Computed values

## Zn₄SSe₂Te (space group R3m)
r²SCAN results
volume of the conventional unit cell (hexagonal axes): 559.8 Å³
number of atoms in the cell: 24